Compound	Space group	System	Method	Remark	Result
CuScGeS4	I-4	-	DFT-PBEsol	-	frequency of the lowest Γ-point optical mode (negative values denote imaginary frequencies) 70.86 cm^-1; orientationally averaged electronic relative permittivity εr,∞ 7.599; isotropically averaged refractive index n(λ → ∞) 2.757
LaYPd4Al2	P-6m2	-	DFT-PBEsol	-	frequency of the lowest Γ-point optical mode (negative values denote imaginary frequencies) 65.07 cm^-1; phonon resistivity ρph perpendicular to c at T = 300 K 13.62 μΩ cm; ρph(300 K) along c 33.34 μΩ cm; λ 0.298; electron mean free path at 300 K 8.841 nm
Mg2HfO4	Pbam	-	DFT-r2SCAN	-	frequency of the lowest Γ-point optical mode (negative values denote imaginary frequencies) 75.56 cm^-1; average κL at 300 K 6.346 W/m-K; average lattice thermal conductivity of the isotopically pure crystal at 300 K 6.389 W/m-K
Mg3Se2Te	Imm2	-	DFT-HSE06	-	frequency of the lowest Γ-point optical mode (negative values denote imaginary frequencies) 62.47 cm^-1
TiNb4	R-3m	-	DFT-PBEsol	-	frequency of the lowest Γ-point optical mode (negative values denote imaginary frequencies) 127.3 cm^-1; phonon resistivity ρph perpendicular to c at T = 300 K 46.35 μΩ cm; ρph(300 K) along c 50.61 μΩ cm; λ 1.494; electron mean free path at 300 K 1.508 nm
MgMoO4	P21/c	-	PET-OMat-S (machine-learned potential)	doubtful	frequency of the lowest Γ-point optical mode (negative values denote imaginary frequencies) 15.59 cm^-1
Al2PSb	Pmc21	+2.4% [001] uniaxial strain	DFT-r2SCAN	-	frequency of the lowest Γ-point optical mode (negative values denote imaginary frequencies) 60.22 cm^-1
Cu4SSeTe2	P3m1	+2% biaxial strain in the (10-10) plane	DFT-PBEsol	-	frequency of the lowest Γ-point optical mode (negative values denote imaginary frequencies) 34.99 cm^-1
TiWAl	I4mm	-	DFT-PBEsol	-	frequency of the lowest Γ-point optical mode (negative values denote imaginary frequencies) 200.9 cm^-1
CdBe3SeTe3	R3m	pressurized to 2 GPa	DFT-PBEsol	-	frequency of the lowest Γ-point optical mode (negative values denote imaginary frequencies) 35.71 cm^-1; orientationally averaged electronic relative permittivity εr,∞ 7.585; isotropically averaged refractive index n(λ → ∞) 2.754; signed birefringence (nε − nω) 0.078
Hf2FeRh	P4/mmm	-	DFT-PBEsol	-	frequency of the lowest Γ-point optical mode (negative values denote imaginary frequencies) 81.25 cm^-1
HfTiCu	I4mm	-1.5% [100] uniaxial strain	DFT-PBEsol	-	frequency of the lowest Γ-point optical mode (negative values denote imaginary frequencies) 139.6 cm^-1
TaMo8	I4/mmm	[001], [100] shear strain component = +1.5%	DFT-r2SCAN	-	frequency of the lowest Γ-point optical mode (negative values denote imaginary frequencies) 126.7 cm^-1
In5P3As2	C2	-	DFT-PBEsol	-	frequency of the lowest Γ-point optical mode (negative values denote imaginary frequencies) 63.24 cm^-1
CaLuS2	P4/mmm	-	DFT-PBEsol	-	frequency of the lowest Γ-point optical mode (negative values denote imaginary frequencies) 111.4 cm^-1; phonon resistivity ρph perpendicular to c at T = 300 K 17.76 μΩ cm; ρph(300 K) along c 14.85 μΩ cm; λ 0.325; electron mean free path at 300 K 10.30 nm
Pb7Sn3	C2/m	-	DFT-PBEsol	-	frequency of the lowest Γ-point optical mode (negative values denote imaginary frequencies) 23.94 cm^-1
Sc3RuGa3Ge2	P-62m	-	SevenNet-0 (machine-learned potential)	-	frequency of the lowest Γ-point optical mode (negative values denote imaginary frequencies) 78.91 cm^-1
Hf2N2Se	Immm	-	vdW-DF3-opt1	-	frequency of the lowest Γ-point optical mode (negative values denote imaginary frequencies) 48.27 cm^-1
Sc4Sb2AsTe	Cmmm	using the Sc4Bi2AsTe cell parameters	DFT-HSE06	-	frequency of the lowest Γ-point optical mode (negative values denote imaginary frequencies) 73.18 cm^-1
VFe2	Immm	-	DFT-PBEsol	doubtful	frequency of the lowest Γ-point optical mode (negative values denote imaginary frequencies) 225.4 cm^-1
Cd6Si2NF	Fm-3m	-	DFT-PBEsol	-	frequency of the lowest Γ-point optical mode (negative values denote imaginary frequencies) -88.86 cm^-1
AgLiHgSiSe4	I-4	-	DFT-PBEsol	-	frequency of the lowest Γ-point optical mode (negative values denote imaginary frequencies) 26.16 cm^-1
Zr3S4Te2	P-3m1	+1% biaxial strain in the (0001) plane, other dimensions held	r2SCAN+rVV10	-	frequency of the lowest Γ-point optical mode (negative values denote imaginary frequencies) 18.50 cm^-1
Ba4SSe3	Cmmm	-1.2% biaxial strain in the (100) plane	DFT-PBEsol	-	frequency of the lowest Γ-point optical mode (negative values denote imaginary frequencies) 51.49 cm^-1; orientationally averaged electronic relative permittivity εr,∞ 5.428; isotropically averaged refractive index n(λ → ∞) 2.330